First-principles data

- Ge3N4(10-10) (P31c) on top of AlAs(110) (F-43m): r2SCAN+rVV10 separation work 2.43 J m-2, shortest film–substrate distance 1.83 Å, interface dipole (ID) 0.11 eV
- HfO2(110) (Pca21) on top of Te(10-10) (P3121): r2SCAN+rVV10 separation work 0.58 J m-2, shortest film–substrate distance 2.09 Å, interface dipole (ID) -0.29 eV
- CdAs2O6(10-12) (P-31m) on top of Ba2ZrS4(001) (I4/mmm): r2SCAN+rVV10 separation work 1.24 J m-2, shortest film–substrate distance 2.25 Å, interface dipole (ID) 2.50 eV
- Rh(111) coating on WB(110) (α-MoB structure): r2SCAN+rVV10 (remark: this method failed its lab check) ideal work of separation (W_sep) 4.61 J m-2, metal–substrate work of adhesion Wa (not exceeding 2σ_metal) 4.61 J m-2, Young's contact angle 43 degrees